Computed values

Hf2SnS2Se4 (space group P3m1, no. 156); r2SCAN+D3(BJ); unit cell volume (9 atoms): 219.8 Å³
CsCaVS4 (space group P21/m); r2SCAN+rVV10; unit cell volume (Z = 2): 384.2 Å³
Mg3RhGa2 (space group Immm); r2SCAN; unit cell volume: 214.2 Å³; number of formula units Z: 2
Mg3Y3PtCu2 (space group P-62m, no. 189); PBEsol; unit cell volume: 187.5 Å³; number of atoms in the cell: 9; volume per atom: 20.83 Å³
KMnCl3 (space group P21/m, no. 11); r2SCAN (remark: not the ground state); unit cell volume (10 atoms): 308.4 Å³
CuFe(CO3)2 (space group C2/m, no. 12); r2SCAN+U+rVV10; unit cell volume: 226.8 Å³; number of atoms in the cell: 20; volume per atom: 11.34 Å³
InN (space group Pa-3, no. 205); r2SCAN; unit cell volume: 231.9 Å³; number of atoms in the cell: 16
HoNiGe (space group Pnma, no. 62); PBE; unit cell volume (Z = 4): 210.6 Å³
VN4 (space group P-1, no. 2); r2SCAN+D3(BJ) (remark: not the ground state); unit cell volume: 42.13 Å³; number of atoms in the cell: 5
Ti4V3 (space group P21/m, no. 11); r2SCAN; unit cell volume (Z = 2): 227.1 Å³; volume per atom: 16.22 Å³
Zr3Sn (space group P63/mmc, no. 194); PET-OMAD-S (machine-learned potential); unit cell volume: 171.9 Å³; number of atoms in the cell: 8
CuInO2 (space group Pna21, no. 33); SevenNet-l3i5 (machine-learned potential); unit cell volume: 291.8 Å³; number of atoms in the cell: 16; volume per atom: 18.24 Å³
ScInMnMoO6 (space group R3, no. 146); PET-OMat-S (machine-learned potential); unit cell volume (hexagonal axes): 372.1 Å³; number of formula units Z: 3
AuGaS2 (space group R-3m); SG4; unit cell volume (hexagonal axes, 12 atoms): 235.7 Å³; volume per atom: 19.64 Å³
Hf6RuTeSe (space group P-6); r2SCAN-L; unit cell volume (Z = 1): 181.0 Å³; volume per atom: 20.11 Å³
rock-salt LuS (space group Fm-3m, no. 225); PBEsol; unit cell volume (Z = 4): 149.4 Å³; volume per atom: 18.67 Å³